[HSE06] polar orthorhombic HfO2 [Pca21], pair made of hafnium-site zirconium and a missing hafnium atom (remark: Zr_Hf–v_Hf(0) has rearranged away from the named sites; the host may rearrange around Zr_Hf–v_Hf(0); Zr_Hf–v_Hf can rearrange into a lower defect; v_Hf(0) can rearrange into a lower defect; the host may rearrange around v_Hf(0); v_Hf can rearrange into a lower defect): E_bind for (Zr_Hf-V_Hf) (q = 0) from Zr_Hf (q = 0) + V_Hf (q = 0) (energy cost of separating the pair) = 0.04 eV